Calculated properties

| compound | symmetry | method | remark | result |
|---|---|---|---|---|
| V<sub>2</sub>Y<sub>2</sub>O<sub>7</sub> | No. 12 | DFT (PBEsol) | another spin order may be lower | net magnetic moment 2.00 μB/formula unit |
| TaBeB2 | Cmcm | r2SCAN meta-GGA | - | total spin moment 0.00 μB per formula unit |
| MnFe3Au2C2 | Pm | r2SCAN meta-GGA | another spin order may be lower | net magnetic moment per formula unit 8.44 μB |
| WNaO<sub>3</sub> | No. 221 | r2SCAN meta-GGA | - | magnetic moment 0.00 μB per formula unit |
| CdCu<sub>2</sub>SiSe<sub>2</sub>S<sub>2</sub> | No. 5 | r2SCAN+rVV10 | - | net moment 0.00 μB/formula unit |
| OsC<sub>2</sub>O<sub>2</sub>I<sub>2</sub> | No. 61 | r2SCAN+rVV10 | - | magnetic moment per formula unit 0.00 μB |
| Sc<sub>3</sub>Ge | No. 63 | r2SCAN meta-GGA | - | net moment 0.00 μB/formula unit |
| WBi<sub>2</sub>YO<sub>8</sub> | No. 65 | r2SCAN meta-GGA | - | total magnetic moment 0.00 μB per formula unit |